DFT results

Sr4Cu2O7 (P2_1/c), strontium vacancy defect, position 4e, fractional coordinates 0.29, 0.73, 0.44, with the crystal's decomposition phases as atomic reservoirs
functional: r²SCAN with HSE06 band edges
remark: further charges may be stable
formation energy in the +2 charge state with the Fermi level at the valence band maximum: 2.79 eV
formation energy in the 0 charge state with the Fermi level at the valence band maximum: 3.49 eV
formation energy in the -2 charge state with the Fermi level at the valence band maximum: 5.66 eV